compound; space group; system; theory; remark; result
Fe2Ni2Pd2Pt; C2/m; -; r²SCAN; -; D(E_F) with spin-orbit interaction 0.71 per eV per atom
In0.9375Ga0.0625As0.25P0.75/In0.5625Ga0.4375As0.9375P0.0625 heterojunction, strained to InP (001); -; -; HSE06 + spin-orbit coupling; -; "conduction band offset (second layer relative to the first layer) -0.195 eV; valence band offset (first layer relative to the second layer) -0.259 eV; calculated bandgap of the first layer 1.11 eV; calculated bandgap of the second layer 0.659 eV"
Ca3Pd8Zn; R3m; -; r²SCAN; -; "real part of the dielectric function at 633 nm -6.5; dielectric loss factor ε″ at 633 nm wavelength 15"
Ag14ZnIn; Amm2; -; r²SCAN; -; "average Bader volume of Ag 17.5 Å³; average Bader volume of Zn 14.7 Å³; average Bader volume of In 18.1 Å³"
C16H4N2S2F6; P-1; -; r2SCAN+rVV10; -; "S 3p electron count per atom (filled states) 3.8; sulfur 3p band centre (filled states only, valence band top at zero) -3.83 eV; F 2p electron count per atom (filled states) 5.2; fluorine 2p band centre (filled states only, valence band top at zero) -6.73 eV"
CuMo6Se6; C2/m; -; r2SCAN+rVV10; -; electronic density of states at the Fermi level N(E_F) 0.38 per eV per atom
barium zirconium borate; R-3; XPS O 1s signal; HSE; -; binding energy below the valence band edge 527.35 eV
SrCoPdAl5; Imm2; -; r²SCAN; -; volume 18.2 Å3/atom
FrAg2Br3; Cmcm; -; r2SCAN+rVV10 shifted to the HSE06 gap; -; "static refractive index n(0) 1.91; high-frequency dielectric constant 3.63; 589 nm refractive index 1.96; birefringence Δn at long wavelengths 0.011; double refraction for 589 nm light 0.016; Abbe number 20"
SrZn2F6; P-31m; (10-10) surface, ending in 2 F over Zn; r²SCAN; -; outward relaxation of surface F atoms relative to the slab center 0.04 Å
ordered Mg0.5Hg0.5S; P3m1; neutral V_Hg, Hg-rich chemical potentials; r²SCAN; -; defect formation enthalpy ΔH_f 2.54 eV
V12PdPt3; Pmmm; -; r²SCAN; -; "EFG V_zz (Pd) 0.73 ×10²¹ V/m²; asymmetry parameter η of the Pd EFG tensor 0.79; Pd quadrupolar coupling constant C_Q (absolute value) 11.7 MHz; position of the highest-frequency peak in the palladium NQR spectrum 3.19 MHz"
ZnCd3TeSe3; R3m; -; LDA; -; formation energy per atom -0.50 eV/atom
ZrIrGe; Pnma; -; r²SCAN; -; interband ε_2 averaged over 800–2500 nm 19
KH4C2PO6; P21; CB electrons; HSE06 + spin-orbit coupling; The electrons are so heavy that they may hop rather than move in bands, which the calculation assumes; "thermopower at 900 K for a doping level of 1e+18 cm⁻³ -801 μV/K; thermopower at 900 K for a doping level of 1e+19 cm⁻³ -603 μV/K; thermopower at 900 K for a doping level of 1e+20 cm⁻³ -404 μV/K; thermopower at 900 K for a doping level of 1e+21 cm⁻³ -201 μV/K"
NiAl5; I4/mcm; -; r²SCAN; -; "partial DOS of Ni 3d states at E_F per eV and Ni atom 0.19; partial DOS of Al 3p states at E_F per eV and Al atom 0.14"
La2NiGa4Sn2; I4/mmm; -; r²SCAN; -; "asymmetry parameter η of the Ga EFG tensor 0.40; Ga quadrupolar coupling constant C_Q (absolute value) 4.05 MHz; position of the highest-frequency peak in the gallium NQR spectrum 2.08 MHz; EFG V_zz (Sn) 3.57 ×10²¹ V/m²; asymmetry parameter η of the Sn EFG tensor 0.00"
SnPt2O6; C2/m; +4.5% shear deformation between [001] and [010]; rev-vdW-DF2; doubtful; CBM effective mass 1.18 m0
amorphous As28Ge23Se32S17; -; -; r²SCAN; a learned potential made the glass; dielectric constant κ (static) 10.355
Ta3Nb4; R3m; -; vdW-DF3-opt1; -; mean density of states in a window of roughly ±0.2 eV centred on E_F 1.465 states/eV per atom
TiCoP; P21/m; -; r²SCAN; metallic, and in good metals electrons carry most of the heat; "Pugh's ductility index (B/G) 1.66; compressional wave velocity 7.98 km s⁻¹; transverse elastic wave velocity v_t 4.61 km s⁻¹; v_m 5.12 km s⁻¹; θ_D 666 K; minimum phonon thermal conductivity 1.8 W/m·K"
SrRuO3; Pnma; neutral O vacancy, O-rich; r²SCAN; -; defect formation enthalpy ΔH_f 3.99 eV
zirconium monoarsenide; R3m; -; r²SCAN; -; resistivity × MFP, worst axis 85.5 ×10⁻¹⁶ Ω m²
PbPtPuO6; P-31c; -; HSE; -; "calculated minimum direct energy gap 2.92 eV; calculated electronic band gap E_g with SOC included 2.52 eV; calculated minimum direct band gap with spin-orbit coupling 2.54 eV"